compound  symmetry  theory  result
NbReS4  P-6m2  rev-vdW-DF2  unit cell volume 109.9 Å³; number of atoms in the cell 6
Ruddlesden-Popper Sr2ZrO4  I4/mmm  MACE-MPA-0 (machine-learned potential)  unit cell volume (Z = 2) 223.2 Å³
Ca2SnS4  Pbam  MACE-MPA-0 (machine-learned potential)  unit cell volume 326.0 Å³; number of atoms in the cell 14
MoNi  P4/nmm  PBEsol  unit cell volume (Z = 2) 51.76 Å³
Fe3Pd  R-3m  r2SCAN  unit cell volume (hexagonal axes, Z = 3) 154.7 Å³
RbInS2  C2/c  PBEsol  unit cell volume 1878 Å³; number of formula units Z 16
InAlF4  P4/mbm  r²SCAN+rVV10  unit cell volume 160.9 Å³; number of formula units Z 2
Sr2Rh2Sn  Fdd2  r2SCAN  unit cell volume 1002 Å³; number of atoms in the cell 40; volume per atom 25.04 Å³